Calculated properties

OFR2 gives BaPb2Nb2O8 (barium lead niobium oxide) (R3m) a volume of the unit cell (hexagonal axes, 39 atoms) of 647.9 Å³.
PBEsol gives Na2BiH (sodium bismuth hydride) (I4mm) a cell volume (Z = 2) of 215.9 Å³ and a volume per atom of 26.99 Å³.